First-principles data

InCrTeO$_6$ (space group P-31c), at 600 K by r²SCAN+U -> frequency below which heat is carried in 100 nm grains (50%) 97 cm-1, frequency below which heat is carried in 100 nm grains (90%) 255 cm-1
Ca$_5$Si$_2$N$_6$ (space group C2/c), at 300 K by r²SCAN -> frequency below which heat is carried in 100 nm grains (50%) 127 cm-1, frequency below which heat is carried in 100 nm grains (90%) 411 cm-1
BiGaSeO$_6$ (space group P-31c), at 600 K by r²SCAN -> frequency below which heat is carried in 100 nm grains (50%) 81 cm-1, frequency below which heat is carried in 100 nm grains (90%) 374 cm-1
LaAgGeTe$_3$ (space group P2$_1$/m), at 300 K by r²SCAN+rVV10 -> frequency below which heat is carried in 100 nm grains (50%) 36 cm-1, frequency below which heat is carried in 100 nm grains (90%) 100 cm-1
BaSn$_2$S$_5$ (space group Pccn), at 600 K by r²SCAN+rVV10 -> frequency below which heat is carried in 100 nm grains (50%) 38 cm-1, frequency below which heat is carried in 100 nm grains (90%) 141 cm-1
Sr$_3$LaMnCrO$_8$ (space group Amm2), at 600 K by r²SCAN+U -> frequency below which heat is carried in 100 nm grains (50%) 78 cm-1, frequency below which heat is carried in 100 nm grains (90%) 390 cm-1
LuY$_{15}$O$_{24}$ (space group C2), at 300 K by r²SCAN -> frequency below which heat is carried in 100 nm grains (50%) 74 cm-1, frequency below which heat is carried in 100 nm grains (90%) 183 cm-1
Ce2AuP2O (space group P-1), at 600 K by r²SCAN -> frequency below which heat is carried in 100 nm grains (50%) 43 cm-1, frequency below which heat is carried in 100 nm grains (90%) 122 cm-1
MnRh$_2$Te$_2$Se$_2$ (space group C2/m), at 300 K by r²SCAN -> frequency below which heat is carried in 100 nm grains (50%) 63 cm-1, frequency below which heat is carried in 100 nm grains (90%) 119 cm-1
Ce$_3$AlVS$_7$ (space group P6$_3$), at 600 K by r²SCAN -> frequency below which heat is carried in 100 nm grains (50%) 45 cm-1, frequency below which heat is carried in 100 nm grains (90%) 149 cm-1
WTeSe (space group P-6m2), at 600 K by r²SCAN+rVV10 -> frequency below which heat is carried in 100 nm grains (50%) 69 cm-1, frequency below which heat is carried in 100 nm grains (90%) 107 cm-1
CaAs$_2$O$_6$ (space group P6$_3$/mcm), at 600 K by r²SCAN -> frequency below which heat is carried in 100 nm grains (50%) 123 cm-1, frequency below which heat is carried in 100 nm grains (90%) 381 cm-1
Sr$_3$In$_2$As$_4$ (space group Pnnm), at 300 K by r²SCAN+rVV10 -> frequency below which heat is carried in 100 nm grains (50%) 52 cm-1, frequency below which heat is carried in 100 nm grains (90%) 127 cm-1
ZnRh$_2$Se$_4$ (space group Fd-3m), at 600 K by r²SCAN -> frequency below which heat is carried in 100 nm grains (50%) 59 cm-1, frequency below which heat is carried in 100 nm grains (90%) 150 cm-1
La$_3$SbN$_2$ (space group Pmmn), at 300 K by r²SCAN -> frequency below which heat is carried in 100 nm grains (50%) 68 cm-1, frequency below which heat is carried in 100 nm grains (90%) 184 cm-1
LiTa$_3$O$_8$ (space group P2$_1$/c), at 600 K by r²SCAN -> frequency below which heat is carried in 100 nm grains (50%) 55 cm-1, frequency below which heat is carried in 100 nm grains (90%) 159 cm-1
ZnO (space group R3m), at 300 K by r²SCAN -> frequency below which heat is carried in 100 nm grains (50%) 104 cm-1, frequency below which heat is carried in 100 nm grains (90%) 201 cm-1
RuIrF$_6$ (space group R-3), at 600 K by r²SCAN -> frequency below which heat is carried in 100 nm grains (50%) 76 cm-1, frequency below which heat is carried in 100 nm grains (90%) 180 cm-1